At the r²SCAN level, MgN3Zr2 (Immm) shows a magnetic moment of 0.00 μB/formula unit.
According to r²SCAN, Ag2Al2CGa (P-3) has a total magnetic moment per formula unit of 0.00 μB.
At the r2SCAN+U level, F5HgNi (C2/m) shows a net moment of 0.00 μB/formula unit.
According to r²SCAN, BaO3Ta (Pm-3m) has a total magnetic moment per formula unit of 0.00 μB.
At the PBE level, B2BeC2 (Pmmn) shows a magnetic moment of 0.00 μB/formula unit.
According to rev-vdW-DF2, Ge3Ti5 (P6_3/mcm) has a net magnetic moment of 0.00 μB per formula unit.
According to r²SCAN, O4RuTi (Cmmm) (remark: other calculations of this phase find no net moment) has a magnetic moment per formula unit of 1.99 μB.
At the r2SCAN+U level, O11UW3 (Pmma) shows a magnetic moment of 1.68 μB per formula unit.
At the PBEsol level, B2PuRh3 (P6/mmm) (remark: other calculations of this phase find no net moment) shows a total magnetic moment of 5.38 μB/formula unit.
At the HSE06+D3 level, Ag2GeSSe2 (Cmc2_1) shows a magnetic moment of 0.00 μB per formula unit.
At the PBE0 level, O8SnTi3 (Cmmm) shows a net moment of 0.00 μB/formula unit.
At the r²SCAN level, La9Pt26B10 (I4mm) shows a magnetic moment of 0.00 μB/formula unit.
At the rVV10 level, C12H11Cl3CoN6 (P-1) (remark: another spin order may be lower) shows a magnetic moment per formula unit of 3.00 μB.
According to PBEsol+SOC, MnGeCl4 (C2/m) (remark: other calculations of this phase find no net moment) has a total magnetization per formula unit of 5.00 Bohr magnetons.
According to r2SCAN+U, ZnMnO(PO4) (C2/c) has a net magnetic moment of 0.00 μB/formula unit.
According to HSE06, O6PbRu2Sn (P4/mmm) (remark: doubtful; another spin order may be lower) has a magnetic moment per formula unit of 4.0 μB.